First-principles data

Ti4AlSiC2 (space group P-6m2) by PBEsol -> density ρ 4.29 g/cc, electronic DOS g(EF) 0.39 per eV per atom
V4CNH2 (space group P2/c) by r2SCAN -> magnetization M 0.00 μB per atom